DFT results

| Crystal | Symmetry | Method | Unit cell volume [Å³] | Number of atoms in the cell |
|---|---|---|---|---|
| AgCuPdBi | F-43m | LAK | 315.7 | 16 |